First-principles data

BaNiSr2 (space group Pnna) by DFT (r2SCAN) -> states at the Fermi level 0.44 per eV per atom
AgCo2Zr6 (space group Immm) by DFT (r2SCAN) -> states at the Fermi level 0.83 per eV per atom
BiC2SnY4 (space group P-6m2) by DFT (r2SCAN) -> states at the Fermi level 0.38 per eV per atom
Ge2PtSc2 (space group P4/mbm) by DFT (r2SCAN) -> states at the Fermi level 0.40 per eV per atom
AlCoCu2Sc4 (space group R-3m) by DFT (r2SCAN) -> states at the Fermi level 0.63 per eV per atom
Cd3Na3O8Ru (space group R-3m) by DFT (r2SCAN) -> states at the Fermi level 0.27 per eV per atom
CuNi4Rh3 (space group I4/mmm) by DFT (r2SCAN) -> states at the Fermi level 0.80 per eV per atom
AgCLa2Rh (space group P4/mmm) by DFT (r2SCAN) -> states at the Fermi level 0.38 per eV per atom